DFT (r2SCAN) gives tetragonal Sr2MnPt4Sn3 in P-4m2 a total spin moment of 0.00 μB/formula unit.
DFT (r2SCAN) gives Mn4FeSb4 in P-6m2 (remark: the magnetic order is undecided) a total spin moment per formula unit of 16.87 μB.